DFT results

- HfAgAu6 (C2/m): DFT (r2SCAN) computed electronic band gap Eg with SOC included 0.00 eV
- Sr2PtIrN2 (Pmmm, No. 47): DFT (r2SCAN) computed electronic band gap Eg with SOC included 0.00 eV
- HfTi2NiPd3As4 (Pm): DFT (r2SCAN) computed electronic band gap Eg with SOC included 0.00 eV
- SrLaIr (P21/m, No. 11): DFT (r2SCAN) computed electronic band gap Eg with SOC included 0.00 eV
- Hf6Fe5Zn (Immm, No. 71): DFT (r2SCAN) computed electronic band gap Eg with SOC included 0.00 eV
- NbV3W2 (Cmmm, No. 65): DFT (r2SCAN) computed electronic band gap Eg with SOC included 0.00 eV
- Heusler Ru2HfSn: DFT (r2SCAN) computed electronic band gap Eg with SOC included 0.00 eV
- Sn4P3 (tetratin triphosphide) (R-3m, No. 166): DFT (r2SCAN) computed electronic band gap Eg with SOC included 0.00 eV
- ZnSn0.875Si0.125As2 (I-42d), random alloy: hybrid DFT (HSE06) computed electronic band gap Eg with SOC included 0.81 eV
- Ba4Nb0.25Ta1.75O9 (P63/m, No. 176), random solid solution: hybrid DFT (HSE06) computed electronic band gap Eg with SOC included 5.49 eV, computed bowing constant of the band gap 0.55 eV
- ZnSn0.625Si0.375P2 (I-42d), random alloy: hybrid DFT (HSE06) computed electronic band gap Eg with SOC included 1.92 eV, computed direct gap Eg^dir 1.99 eV, computed bowing constant of the band gap 0.43 eV
- LiMg15Al2Te18 (P-1, No. 2): hybrid DFT (HSE06) computed electronic band gap Eg with SOC included 2.37 eV